Computed values

Mg2(PO4)Cl (Pna21); r2SCAN; energy above the hull (EAH) 3 meV atom⁻¹; cohesive energy per atom 5.16 eV/atom; calculated density 2.85 g cm⁻³
C₁₈H₂₄FeN₁₄O₆ (R-3, No. 148); r2SCAN+rVV10; energy above the hull (EAH) 291 meV atom⁻¹; cohesive energy per atom 4.67 eV/atom; calculated density 1.67 g cm⁻³
Mg₂ZrTiN₄ (P2/m, No. 10); r2SCAN; energy above the hull (EAH) 39 meV atom⁻¹; cohesive energy per atom 5.67 eV/atom; calculated density 4.75 g cm⁻³
Rb2NiP2 (Cmcm); r2SCAN+rVV10; energy above the hull (EAH) 0.0 meV atom⁻¹; cohesive energy per atom 3.30 eV/atom; calculated density 3.70 g cm⁻³
Cs2AgICl6 (I4/mmm); r2SCAN+rVV10; energy above the hull (EAH) 59 meV atom⁻¹; cohesive energy per atom 2.66 eV/atom; calculated density 3.64 g cm⁻³; formation energy with SOC -1.261 eV/atom
Na₅CuO₂Se (P4/mmm, No. 123); r2SCAN; energy above the hull (EAH) 0.0 meV atom⁻¹; cohesive energy per atom 3.22 eV/atom; calculated density 2.80 g cm⁻³
LiSr₂PuSe₄ (P2/m, No. 10); r2SCAN+rVV10; energy above the hull (EAH) 54 meV atom⁻¹; cohesive energy per atom 4.51 eV/atom; calculated density 5.62 g cm⁻³; formation energy with SOC -2.000 eV/atom
BaSrBi₂O₆ (P2₁, No. 4); r2SCAN; energy above the hull (EAH) 4 meV atom⁻¹; cohesive energy per atom 4.53 eV/atom; calculated density 7.63 g cm⁻³; formation energy with SOC -1.895 eV/atom
Tl₃NdBi₂S₆ (C2/m, No. 12); r2SCAN+rVV10 (remark: 4f levels left out); energy above the hull (EAH) 0.0 meV atom⁻¹; calculated density 7.00 g cm⁻³; formation energy with SOC -0.817 eV/atom
LiAc4Ti3O12 (P-1); r2SCAN+U; energy above the hull (EAH) 0.0 meV atom⁻¹; calculated density 8.14 g cm⁻³; formation energy with SOC -3.555 eV/atom
Pb2Mn(HF2)F8 (P-1); r2SCAN+U; energy above the hull (EAH) 86 meV atom⁻¹; calculated density 6.31 g cm⁻³; formation energy with SOC -2.254 eV/atom
C₁₆H₁₇ClO₄ (P-1, No. 2); r2SCAN+rVV10; energy above the hull (EAH) 243 meV atom⁻¹; cohesive energy per atom 4.83 eV/atom; calculated density 1.42 g cm⁻³
InU₃O₁₀ (P-1, No. 2); r2SCAN+U; energy above the hull (EAH) 0.0 meV atom⁻¹; calculated density 7.66 g cm⁻³
Ba₂PdZrO₆ (Fm-3m, No. 225); r2SCAN; energy above the hull (EAH) 9 meV atom⁻¹; cohesive energy per atom 5.71 eV/atom; calculated density 6.87 g cm⁻³
Ac₃TaO₇ (Cmcm, No. 63); r2SCAN; energy above the hull (EAH) 0.0 meV atom⁻¹; cohesive energy per atom 7.09 eV/atom; calculated density 9.05 g cm⁻³; formation energy with SOC -3.594 eV/atom
MgTe (Fm-3m); r2SCAN+rVV10; energy above the hull (EAH) 36 meV atom⁻¹; cohesive energy per atom 3.15 eV/atom; calculated density 4.85 g cm⁻³; formation energy with SOC -0.984 eV/atom [lab value: MgTe (phase not stated): cohesive energy 132 kcal/mol (four-coordinate structure); MgTe (wurtzite, P63mc): density 3.85 g/cm³, formation enthalpy -209.3 kJ/mol (298 K)]